Calculated properties

KPd2O3 (#166) by HSE06 with spin-orbit coupling where it matters, at 300 K → density of states effective mass of holes calculated with the HSE06 hybrid functional 2.88 mₑ